Simulation summary

According to r2SCAN, trigonal CaHfTeO6 in P312, no. 149 has a bulk modulus of 105 GPa.
At the HSE06 level, monoclinic RbAg2F5 in C2/c, no. 15 shows a sizes of the largest moments within atomic spheres (Ag) of 0.59 μB and a sizes of the largest moments within atomic spheres (F) of 0.10 μB.